DFT results

Formula  Theory  Result
Pb(111) on TiN(110) (rock salt structure)  r2SCAN+rVV10  separation work 1.65 J/m²; work of adhesion (limited to the metal's work of cohesion) 0.93 J/m²; Young's contact angle 0 degrees; film–substrate separation 2.44 Å
Cu (110) (Fm-3m)/Nb2Se3 (10-1) (P21/m) junction  r2SCAN+rVV10  ideal work of separation (W_sep) 1.35 J/m²; shortest interfacial contact distance 2.36 Å; contact potential difference -0.339 eV